r²SCAN gives ScNaTe2 in R-3m a unit-cell volume (hexagonal axes, Z = 3) of 347.2 Å³ and a volume per atom of 28.93 Å³. r²SCAN predicts that Sr2AgTlO4 in Cmmm has a volume of the unit cell (16 atoms) of 250.7 Å³. PBEsol gives Ga2HfMg in P4/mmm a cell volume (4 atoms) of 68.96 Å³. r²SCAN+rVV10 gives Cu2Tl2O3 in C2/m a unit cell volume of 230.4 Å³, a number of atoms in the cell of 14 and a volume per atom of 16.46 Å³.